DFT results

compound	method	remark	theoretical slab gap [eV]
amorphous SiO2/largely crystalline HfO2 stack with an Sn–Sr oxide layer, 75% Sn and 25% Sr	r2SCAN with HSE06's opening	a learned potential made the glass	3.731